Calculated properties

formula & space group & method & remark & enthalpy of formation [eV atom⁻¹] & lab value \\
\hline
orthorhombic CuIrTa & #63 & PET-OMAD-S (machine-learned potential) & - & -0.39 & - \\
hexagonal RhCuO$_{2}$ & #194 & r2SCAN+U & - & -0.88 & - \\
orthorhombic Y$_{2}$Te$_{2}$S & #71 & r2SCAN+rVV10 & - & -1.86 & - \\
cubic Li$_{3}$As & #225 & rMS-RPBEl & - & -0.69 & Li3As (P63/mmc): formation enthalpy = -340 kJ/mol \\
trigonal In$_{3}$RhPd$_{2}$ & #164 & SevenNet-0 (machine-learned potential) & - & -0.49 & - \\
Al2TaC2 & Immm & DFT (LDA) & doubtful: it includes the strain energy of another functional's geometry & 0.09 & - \\
monoclinic MnZnNa$_{2}$O$_{4}$ & #10 & r2SCAN+U & - & -1.85 & - \\
tetragonal RaCuAmO$_{5}$B & #100 & r2SCAN+U & - & -2.61 & - \\